Cu2Ti2SnO8 in C2/m by r²SCAN+U -> mass per unit volume 5.19 g/cm3, formation energy ΔEcp relative to the most competing phases 135 meV/atom
Ga3Pt12Zn in P4/mmm, tetragonal by DFT (r2SCAN) -> interband ε2 at 3 eV 15, interband ε2 at 5 eV 6.1
SnZn2Zr in P4/mmm, tetragonal by DFT (r2SCAN) -> σ_abs/V for a small spherical nanoparticle in water at λ = 400–700 nm 11 μm²/μm³, σ_abs/V for a small spherical nanoparticle in water at λ = 700–1350 nm 6.6 μm²/μm³
Al3AsTe3 in Cm, monoclinic by HSE06 + SOC -> thermopower of the undoped material at 600 K assuming DOS-proportional scattering -643 uV/K, thermopower of the undoped material at 900 K assuming DOS-proportional scattering -403 uV/K
cubic LaS(100)/orthorhombic Ni3B(010) by r²SCAN+rVV10 -> ideal work of separation 3.11 J m⁻², minimum distance across the interface d_min 2.16 Å, ΔΦ (LaS relative to Ni3B) -2.36 eV
Al3PdZr2 in R-3m, rhombohedral by r²SCAN+D3(BJ) -> heat of formation -0.76 eV/atom
Au3Cu4In in Pmma, orthorhombic by DFT (r2SCAN) -> Fermi-level DOS including spin-orbit effects 0.29 per eV per atom
InGaZnO4 in P2/m, vacancy of Zn next to a vacancy of Zn, an ordered alloy by DFT (r2SCAN) (remark: v_Zn–v_Zn(0) can rearrange into a lower defect; v_Zn–v_Zn can rearrange into a lower defect) -> (0/-) level relative to the valence band maximum 0.64 eV